When Ni8InSn2 [Immm, orthorhombic] is calculated with DFT-PBEsol, the V/N is 13.3 A^3/atom.

We ran DFT-r2SCAN on Zn2N [P-3] and found that its V/N is 12.5 A^3/atom.

We ran r2SCAN+rVV10 on a configurationally random alloy of InGaSe (In fraction 0.75) [P-6m2, hexagonal] and found that its V/N is 28.2 A^3/atom.

We ran DFT-HSE06 on Mg2Ir4InGe3 [P-4m2] and found that its V/N is 17.5 A^3/atom.